Compound & Symmetry & Case & Method & Remark & Conduction-band effective mass [mₑ] \\
\hline
SnI$_3$F & Pnma & at 4.5 GPa & r2SCAN+SOC & - & 0.37 \\
Pb$_2$NiPdO$_6$ & R3 & - & r2SCAN+U & - & 2.40 \\
LaAuOS & Cmme & - & DFT (r2SCAN) & - & 0.90 \\
ZnPb$_4$S$_2$Te$_3$ & R3m & - & DFT-PBEsol & doubtful: the gap is so narrow that the bands may be inverted & 0.71 \\